Computed values

formula, functional, remark, κAF at 300 K [W m⁻¹ K⁻¹], thermal diffusivity a (T = 300 K) [mm²/s]
"tantalum aluminum hafnium silicon oxide glass (Al/(Ta+Al+Hf+Si) = 0.36, Hf/(Ta+Al+Hf+Si) = 0.13, Si/(Ta+Al+Hf+Si) = 0.07)", r2SCAN+rVV10, a learned potential made the glass; this method failed its lab check; its conductivities tend to be low, 0.715, 0.324
"Ga–Ge–Se glass (29 at.% Ga, 13 at.% Ge and 58 at.% Se)", r2SCAN+rVV10, a learned potential made the glass; this method failed its lab check; its conductivities tend to be low, 0.223, 0.153
"titanium niobium tantalum oxide glass (Nb/(Ti+Nb+Ta) = 0.27, Ta/(Ti+Nb+Ta) = 0.06)", r2SCAN+rVV10, a learned potential made the glass; this method failed its lab check; its conductivities tend to be low, 1.00, 0.410
hafnium gallium oxide glass (Ga/(Hf+Ga) = 0.3), r2SCAN+rVV10, a learned potential made the glass; this method failed its lab check; its conductivities tend to be low, 0.801, 0.315
"lanthanum hafnium scandium oxide glass (Hf/(La+Hf+Sc) = 0.4, Sc/(La+Hf+Sc) = 0.14)", r2SCAN+rVV10, a learned potential made the glass; this method failed its lab check; its conductivities tend to be low, 0.772, 0.334
"Ge–As–Te glass (25 at.% Ge, 24 at.% As and 51 at.% Te)", r2SCAN+rVV10, a learned potential made the glass; this method failed its lab check; its conductivities tend to be low, 0.134, 0.107
amorphous Zn66In34 oxide, r2SCAN+rVV10, a learned potential made the glass; this method failed its lab check; its conductivities tend to be low, 0.777, 0.295
amorphous Ge14Te86, r2SCAN+rVV10, a learned potential made the glass; this method failed its lab check; its conductivities tend to be low, 0.130, 0.115
As–Te glass (34 at.% As and 66 at.% Te), r2SCAN+rVV10, a learned potential made the glass; this method failed its lab check; its conductivities tend to be low, 0.131, 0.109